Calculated properties

r2SCAN+rVV10 predicts that Cs3Ce2AgSe6 [C2/m] has an energy above hull of 77 meV/atom, a cohesive energy of 4.06 eV/atom and a density of 5.38 g/cm³.